Simulation summary

ReNb₂S₃Se₃ (No. 8)
functional: rVV10
cell volume: 372.9 Å³
number of atoms in the cell: 18
volume per atom: 20.72 Å³

MgBe3C4N8 (I222)
functional: GGA-PBEsol
cell volume V (32 atoms): 331.8 Å³

Cu₂FeMnTe₄ (No. 111)
functional: WC
remark: not the ground state
unit cell volume (8 atoms): 184.8 Å³

clinoenstatite-type magnesium metagermanate
functional: LDA
volume of the conventional unit cell: 427.6 Å³
number of atoms in the cell: 40
volume per atom: 10.69 Å³

B1 gallium(III) antimonide
functional: r²SCAN
unit-cell volume (8 atoms): 189.3 Å³

MoW₂C₃ (No. 187)
functional: r²SCAN
volume of the conventional unit cell: 62.34 Å³
number of atoms in the cell: 6

Pt₄Mg₃Sc₂ (No. 12)
functional: r²SCAN
unit cell volume: 304.7 Å³
number of atoms in the cell: 18

Pb₄Ni (No. 152)
functional: GGA-PBEsol
cell volume V (Z = 3): 378.6 Å³

Ge₃Sn (No. 225)
functional: rSCAN
unit-cell volume: 331.7 Å³
number of formula units Z: 4

Hg₃Cs₂S₄ (No. 72)
functional: r²SCAN+rVV10
volume of the unit cell: 1045 Å³
number of atoms in the cell: 36

CSi₂ (No. 44)
functional: r²SCAN
volume of the conventional unit cell (12 atoms): 154.8 Å³

vacancy-ordered double perovskite K2TiCl6 (Fm-3m)
functional: GGA-PBEsol
volume of the conventional unit cell: 917.0 Å³
number of atoms in the cell: 36

Hf₅CN₄ (No. 166)
functional: LDA
unit-cell volume (hexagonal axes, 30 atoms): 339.2 Å³

FeLaH₅ (No. 71)
functional: GGA-PBE
unit cell volume (14 atoms): 125.3 Å³

In₂AgCuBa₄O₈ (No. 139)
functional: r²SCAN
unit cell volume: 610.3 Å³
number of atoms in the cell: 32

rhombohedral strontium monouranate
functional: GGA-PBE
conventional cell volume (hexagonal axes, Z = 3): 251.8 Å³
volume per atom: 13.99 Å³

BiLa₆SbO₆ (No. 8)
functional: r²SCAN
unit-cell volume: 625.0 Å³
number of atoms in the cell: 28

Ti4Zn3Al (Pmmm)
functional: r²SCAN
unit cell volume (8 atoms): 124.5 Å³
volume per atom: 15.56 Å³

ordered Nb₃Te₀.₅S₀.₅ (No. 200)
functional: HSE06
volume of the conventional unit cell: 135.1 Å³
number of atoms in the cell: 8

anti-Ruddlesden-Popper Sr₄Sb₂O
functional: GGA-PBEsol
volume of the conventional unit cell: 416.3 Å³
number of formula units Z: 2

ReRb₃O₅ (No. 2)
functional: r²SCAN0
cell volume: 386.8 Å³
number of formula units Z: 2
volume per atom: 21.49 Å³

MgSr₃O₄ (No. 65)
functional: GGA-PBEsol
cell volume V (Z = 2): 241.1 Å³

Pt₃Ta (No. 11)
functional: BEEF-vdW
cell volume V: 257.8 Å³
number of formula units Z: 4

MnCrEu₂Sb₄ (No. 44)
functional: r²SCAN
unit-cell volume (Z = 2): 422.2 Å³

FeSi-type osmium monosilicide
functional: PET-MAD-S 1.6 (machine-learned potential)
volume of the conventional unit cell: 107.5 Å³
number of atoms in the cell: 8
volume per atom: 13.44 Å³

Hf2ZrTi3Al6 (C2/m)
functional: HSE06
unit cell volume: 421.1 Å³
number of formula units Z: 2

TaTiN₂ (No. 156)
functional: SevenNet-l3i5 (machine-learned potential)
volume of the unit cell (Z = 1): 50.73 Å³

NiHfY (No. 129)
functional: MACE-MPA-0 (machine-learned potential)
cell volume V: 130.9 Å³
number of atoms in the cell: 6

Zn₅Hg₂CdS₈ (No. 6)
functional: PBE+D3(BJ)
cell volume: 342.4 Å³
number of formula units Z: 1
volume per atom: 21.40 Å³

SnZrSi₂CGe₃ (No. 8)
functional: HISS
cell volume (Z = 2): 319.0 Å³

Pb₄V₂O₂₁Se₆ (No. 43)
functional: LAK
volume of the conventional unit cell (Z = 8): 4140 Å³

ReNbO₆ (No. 1)
functional: r²SCAN+U
volume of the unit cell (Z = 1): 110.2 Å³
volume per atom: 13.77 Å³